Calculations on BaAgScSe$_3$ (No. 63) with HSE yield a calculated least direct gap of 1.99 eV and a calculated band gap with spin-orbit coupling of 1.62 eV.
With HSE, we obtain for KInTi$_2$O$_6$ (No. 15) a calculated least direct gap of 5.48 eV and a calculated band gap with spin-orbit coupling of 5.44 eV.
Calculations on Cs2HgSn (Cmcm) with HSEsol yield a calculated least direct gap of 0.61 eV, a calculated band gap with spin-orbit coupling of 0.59 eV, a density of 5.44 g/cm³ and an energy above competing phases of -31 meV/atom.
With HSE, we obtain for Rb$_3$KAg$_2$P$_2$ (No. 6) a calculated least direct gap of 1.82 eV and a calculated band gap with spin-orbit coupling of 1.81 eV.
With HSE, we obtain for Ti$_2$SnO$_6$ (No. 162) a calculated least direct gap of 4.00 eV.
Calculations on PbSn3Br8 (R-3m) with r²SCAN+rVV10 yield a calculated least direct gap of 2.33 eV and a calculated band gap with spin-orbit coupling of 2.07 eV.
With HSE, we obtain for EuAl$_2$S$_4$ (No. 70) a calculated least direct gap of 2.94 eV.
Calculations on Ag2CrF8 (P-1) with r²SCAN yield a calculated least direct gap of 0.16 eV.
Calculations on V2SiO5 (P-1) with HSE yield a calculated least direct gap of 3.04 eV.
Calculations on Rb$_3$ThU$_2$O$_9$ (No. 156) with HSE yield a calculated least direct gap of 2.90 eV.
With HSE, we obtain for LiTl$_2$PaS$_4$ (No. 10) a calculated least direct gap of 2.39 eV, a calculated band gap with spin-orbit coupling of 1.58 eV and a calculated least direct gap with spin-orbit coupling of 2.10 eV.
Calculations on Sn$_2$TeI$_2$ (No. 166) with HSE yield a calculated least direct gap of 1.26 eV.
With HSE, we obtain for Y$_2$MnSbO$_7$ (No. 74) a calculated least direct gap of 1.79 eV and a calculated band gap with spin-orbit coupling of 1.79 eV.
Calculations on CdTaO3F (P21/m) with r²SCAN yield a calculated least direct gap of 4.42 eV and a calculated band gap with spin-orbit coupling of 4.34 eV.
With HSE, we obtain for K$_2$Ni$_2$ZrS$_4$ (No. 2) a calculated least direct gap of 0.71 eV.
With HSE, we obtain for CaFe3O5 (Cmcm) a calculated least direct gap of 1.93 eV.